We ran DFT-PBEsol on a (11-20) slab of Y4SeS2 (R-3m, #166) (film 3.8 angstroms in thickness) and found that its surface energy is 1.14 J/m².

We ran DFT-r2SCAN on a (101) slab of MnP-type palladium monogermanide (Pnma, #62) and found that its surface energy is 1.20 J/m².

When a (100) slab of Sc2Si3 (Fdd2, #43) (film 4.5 angstroms in thickness) is calculated with DFT-HSE06 (remark: doubtful: it includes the strain energy of another functional's geometry), the surface energy is 1.20 J/m².

When the (010) surface of SrCF (C2/m) (10.2 Å film) is calculated with DFT-HSE06, the surface energy is 0.64 J/m².

We ran DFT-r2SCAN on the (11-2) surface of Al2TeSe2 (Cc) and found that its surface energy is 0.35 J/m².

When the (001) surface of Li2BiSbS4 (Pmn21) is calculated with r2SCAN+D4, the surface energy is 0.32 J/m².

When a (10-10) slab of Zr3Ti2Si3 (P63/mcm, #193) is calculated with DFT-PBEsol, the surface energy is 2.33 J/m².

We ran DFT-r2SCAN on a (12-1) slab of Tl3Sc5O12 (Pm, #6) and found that its surface energy is 1.17 J/m².